Calculated properties

According to G₀W₀@r²SCAN, V2InLi3O8 [R3] has a least direct gap by G0W0 from r2SCAN of 5.57 eV and an excess of the least direct gap over the band gap by G0W0 from r2SCAN of 0.04 eV.
At the G₀W₀@r²SCAN level, NaGe2N3 [Cmc21] (start: r²SCAN) shows a least direct gap by G0W0 from r2SCAN of 4.61 eV and an excess of the least direct gap over the band gap by G0W0 from r2SCAN of 0.15 eV.